compound  symmetry  system  functional  result
LaAlTeO6  P-31c  electrons  r2SCAN + spin-orbit coupling  S at carrier concentration 1e+18 cm⁻³ and T = 600 K -553 uV/K; S at carrier concentration 1e+19 cm⁻³ and T = 600 K -356 uV/K; S at carrier concentration 1e+20 cm⁻³ and T = 600 K -174 uV/K; S at carrier concentration 1e+21 cm⁻³ and T = 600 K -66 uV/K
TiZrHfSiS$_{8}$  I$\bar{4}$  -  HSE  computed band gap E$_{g}$ 1.3 eV